* hexagonal yttrium indate (P6$_{3}$cm), (10$\bar{1}$0) facet: r2SCAN+rVV10 surface energy σ 1.41 J m-2
* In6 O12 Sb1 (R$\bar{3}$), (21$\bar{3}$4) facet, InO$_{3}$ termination above In$_{4}$SbO$_{6}$: r2SCAN surface energy σ 1.16 J m-2
* Cs2CoO3 (Cmce), (010) surface, ending in Cs over O: r2SCAN+U surface energy σ 0.14 J m-2
* MoO2 (Pnma), (101) surface: r2SCAN surface energy σ 1.42 J m-2
* Ti3Ga2B4 (P-6m2), (0001) surface: PBEsol surface energy σ 0.89 J m-2
* beta-W-type Nb$_{3}$In, (100) facet: r2SCAN surface energy σ 1.98 J m-2
* orthorhombic bismuth chromite, (010) facet: r2SCAN+U (remark: may be polar) surface energy σ 1.26 J m-2
* Ge1 Pb1 Sn1 Y1 (Cmcm), (061) facet: r2SCAN (remark: perhaps lowered by a distortion) surface energy σ 0.52 J m-2
* Th3P4-type trihafnium tetranitride, (310) facet: r2SCAN surface energy σ 2.29 J m-2
* Al1 Be3 Nb2 (P6$_{3}$/mmc), (20$\bar{2}$1) facet: r2SCAN surface energy σ 2.55 J m-2
* Bi2 Eu3 F4 S4 (I4/mmm), (101) facet, F termination above Eu and S: r2SCAN+rVV10 surface energy σ 0.65 J m-2
* Ga2 Ge2 Te1 (I4$_{1}$/amd), (110) facet: r2SCAN surface energy σ 0.75 J m-2